{"compound": "C6H4BrClO", "space_group": "P2_1/c", "method": "r2SCAN+rVV10", "E above hull [meV/atom]": 246, "cohesive energy [eV atom⁻¹]": 4.88, "D_calc [g/cm3]": 2.10}
{"compound": "CaHfZn", "space_group": "P4/nmm", "method": "r²SCAN", "E above hull [meV/atom]": 67, "cohesive energy [eV atom⁻¹]": 3.43, "D_calc [g/cm3]": 6.54, "SOC-corrected formation energy [eV atom⁻¹]": -0.121}
{"compound": "Cs2SeOF4", "space_group": "Cmcm", "method": "r²SCAN", "E above hull [meV/atom]": 0.0, "cohesive energy [eV atom⁻¹]": 3.57, "D_calc [g/cm3]": 4.33}
{"compound": "NaCaFeF6", "space_group": "P321", "method": "r2SCAN+U", "E above hull [meV/atom]": 4, "D_calc [g/cm3]": 3.13}
{"compound": "BaHoAuTe3", "space_group": "Cmcm", "method": "r2SCAN+rVV10", "remark": "4f levels left out", "E above hull [meV/atom]": 0.0, "D_calc [g/cm3]": 7.79, "SOC-corrected formation energy [eV atom⁻¹]": -1.426}
{"compound": "NdMoO4Cl", "space_group": "Pbam", "method": "r²SCAN", "remark": "4f levels left out", "E above hull [meV/atom]": 0.0, "D_calc [g/cm3]": 4.33}
{"compound": "LiAc(SO4)2", "space_group": "P-3m1", "method": "r²SCAN", "E above hull [meV/atom]": 5, "cohesive energy [eV atom⁻¹]": 5.08, "D_calc [g/cm3]": 4.40, "SOC-corrected formation energy [eV atom⁻¹]": -2.269}
{"compound": "NpTi2O6", "space_group": "C2/m", "method": "r²SCAN", "E above hull [meV/atom]": 0.0, "cohesive energy [eV atom⁻¹]": 6.88, "D_calc [g/cm3]": 6.39, "SOC-corrected formation energy [eV atom⁻¹]": -3.460}
{"compound": "Tm3Au3Sb4", "space_group": "I-43d", "method": "r²SCAN", "remark": "4f levels left out", "E above hull [meV/atom]": 0.0, "D_calc [g/cm3]": 11.15, "SOC-corrected formation energy [eV atom⁻¹]": -0.876}
{"compound": "K7O2I3", "space_group": "Cmmm", "method": "r2SCAN+rVV10", "E above hull [meV/atom]": 14, "cohesive energy [eV atom⁻¹]": 2.85, "D_calc [g/cm3]": 3.06, "SOC-corrected formation energy [eV atom⁻¹]": -1.469}
{"compound": "Rb2PmHoS4", "space_group": "P2/m", "method": "r2SCAN+rVV10", "remark": "4f levels left out", "E above hull [meV/atom]": 5, "D_calc [g/cm3]": 4.58}
{"compound": "Rb2TlInCl6", "space_group": "P21/c", "method": "r2SCAN+rVV10", "E above hull [meV/atom]": 23, "cohesive energy [eV atom⁻¹]": 3.24, "D_calc [g/cm3]": 3.77, "SOC-corrected formation energy [eV atom⁻¹]": -1.769}
{"compound": "C20H34N4O8Pd", "space_group": "P-1", "method": "r2SCAN+rVV10", "E above hull [meV/atom]": 258, "cohesive energy [eV atom⁻¹]": 4.42, "D_calc [g/cm3]": 1.71}
{"compound": "C12H10ClNO2Ru", "space_group": "P-1", "method": "r2SCAN+rVV10", "E above hull [meV/atom]": 227, "cohesive energy [eV atom⁻¹]": 5.17, "D_calc [g/cm3]": 2.09}
{"compound": "K2BaUI8", "space_group": "P2/m", "method": "r2SCAN+U", "E above hull [meV/atom]": 76, "D_calc [g/cm3]": 3.94}
{"compound": "Cu2Mg(PO4)2", "space_group": "C2", "method": "r2SCAN+U", "E above hull [meV/atom]": 71, "D_calc [g/cm3]": 3.98}
{"compound": "CaMnO3 (calcium manganese oxide)", "space_group": "Cmcm", "method": "r2SCAN+U", "E above hull [meV/atom]": 44, "D_calc [g/cm3]": 4.60}
{"compound": "RbPb2NpBr8", "space_group": "P2/m", "method": "r2SCAN+U", "E above hull [meV/atom]": 52, "D_calc [g/cm3]": 4.88}
{"compound": "NaNpO3", "space_group": "Cc", "method": "r2SCAN+U", "E above hull [meV/atom]": 59, "D_calc [g/cm3]": 7.12}
{"compound": "CaPb2O2Br2", "space_group": "C2/m", "method": "r2SCAN+rVV10", "E above hull [meV/atom]": 0.0, "cohesive energy [eV atom⁻¹]": 4.25, "D_calc [g/cm3]": 6.45, "SOC-corrected formation energy [eV atom⁻¹]": -1.730}
{"compound": "Ra2YUO6", "space_group": "I4/m", "method": "r2SCAN+U", "E above hull [meV/atom]": 0.0, "D_calc [g/cm3]": 8.51}
{"compound": "Sr4GeP4", "space_group": "P4_2/nmc", "method": "r2SCAN+rVV10", "E above hull [meV/atom]": 31, "cohesive energy [eV atom⁻¹]": 4.02, "D_calc [g/cm3]": 3.73}
{"compound": "BaGa2GeS6 (BGGS)", "space_group": "C2/c", "method": "r2SCAN+rVV10", "E above hull [meV/atom]": 94, "cohesive energy [eV atom⁻¹]": 4.11, "D_calc [g/cm3]": 3.53, "experiment": "BaGa2GeS6 (trigonal, R3): density 3.89 g/cm³ (X-ray density)"}
{"compound": "NaSbO3 (sodium metaantimonate)", "space_group": "Fd-3m", "method": "r²SCAN", "E above hull [meV/atom]": 40, "cohesive energy [eV atom⁻¹]": 4.18, "D_calc [g/cm3]": 4.74, "SOC-corrected formation energy [eV atom⁻¹]": -1.740, "experiment": "NaSbO3 (brizziite, R-3): density 4.82 g/cm³ (specific gravity)"}
{"compound": "AcGaOS2", "space_group": "Pbcm", "method": "r²SCAN", "E above hull [meV/atom]": 0.0, "cohesive energy [eV atom⁻¹]": 5.22, "D_calc [g/cm3]": 6.31, "SOC-corrected formation energy [eV atom⁻¹]": -2.196}
{"compound": "Na2Ti2Sb2O", "space_group": "I4/mmm", "method": "r²SCAN", "E above hull [meV/atom]": 0.0, "cohesive energy [eV atom⁻¹]": 4.03, "D_calc [g/cm3]": 4.65, "SOC-corrected formation energy [eV atom⁻¹]": -1.255}
{"compound": "C28H28Br2Cd2N4O10", "space_group": "P-1", "method": "r2SCAN+rVV10", "E above hull [meV/atom]": 191, "cohesive energy [eV atom⁻¹]": 4.88, "D_calc [g/cm3]": 2.03}
{"compound": "Cs2HfCl4F2", "space_group": "C2/m", "method": "r2SCAN+rVV10", "E above hull [meV/atom]": 29, "cohesive energy [eV atom⁻¹]": 4.54, "D_calc [g/cm3]": 4.26, "SOC-corrected formation energy [eV atom⁻¹]": -2.845}
{"compound": "Tl3PbNi2F9", "space_group": "P-3m1", "method": "r2SCAN+U", "E above hull [meV/atom]": 27, "D_calc [g/cm3]": 7.69, "SOC-corrected formation energy [eV atom⁻¹]": -2.133}
{"compound": "CsNbBr3Cl3", "space_group": "R3m", "method": "r2SCAN+rVV10", "E above hull [meV/atom]": 37, "cohesive energy [eV atom⁻¹]": 3.55, "D_calc [g/cm3]": 3.40}
{"compound": "CoGe2F6", "space_group": "C2/c", "method": "r2SCAN+U", "E above hull [meV/atom]": 113, "D_calc [g/cm3]": 3.97}
{"compound": "FrTe2O6", "space_group": "R-3m", "method": "r²SCAN", "E above hull [meV/atom]": 0.0, "D_calc [g/cm3]": 6.66, "SOC-corrected formation energy [eV atom⁻¹]": -1.254}